Calculated properties

We ran r2SCAN+rVV10 on SnP2S6 in R3 (at 600 K) and found that its median speed (heat carriers along the worst direction) is 1.7 km/s and its median lifetime (heat carriers along the worst direction) is 16 ps.